Formula & Space group & Case & expt. & Method & Result \\
\hline
tetragonal tin monosulfide & P4/nmm & - & SnS (Pnma): formation enthalpy -100 kJ/mol (298 K) & r2SCAN+rVV10 & ΔH$_f$ -0.46 eV atom⁻¹ \\
BaEuS6 & P-4 & - & - & PET-OMat, quasi-harmonic to first order (on a structure that the potential relaxed and DFT didn't) & mean linear thermal expansivity at room temperature calculated with a machine-learned force field (MLFF) 30.2 ppm/°C; average Grüneisen parameter at room temperature from a machine-learning potential 2.02; axial thermal expansivity along a at room temperature using a machine-learned force field 21.9 ppm/°C; b-axis CTE at room temperature (ML potential) 21.9 ppm/°C; α$_c$ (300 K, MLIP) 47.0 ppm/°C \\
zinc-blende boron phosphide & F$\bar{4}$3m & P = 12 GPa & BP (zincblende, F-43m) at ambient pressure: electron mass 0.67 m_e (300 K) & GFN1-xTB (tight binding) & effective mass of electrons 0.51 m_e \\
O3-RhNaO$_2$ & - & -4.5% equibiaxial strain in (0001), other strain components zero & - & PET-OMat-S (machine-learned potential) & elastic strain energy 52.81 meV/atom; average in-plane stress (tensile positive) -18.54 GPa \\
wurtzite AlN & P63mc & - & band gap 6.3 eV (direct) & PBE0@PBE & computed band gap E$_g$ 6.17 eV \\
rhombohedral GeSe & R3m & - & GeSe (Pnma): cohesive energy 642 kJ/mol (heats of formation); GeSe (orthorhombic, Pnma): density 5.52 g/cm³ & r2SCAN+rVV10 & volumetric mass density 5.49 g/cm³; cohesive energy 3.57 eV atom⁻¹ \\
tetragonal Al$_2$AgSbTe$_2$ & I$\bar{4}$m2 & - & - & HSE & computed band gap E$_g$ 1.39 eV \\
LaAgZnAsP & P3m1 & - & - & r²SCAN & static ε$_r$ 26.4 \\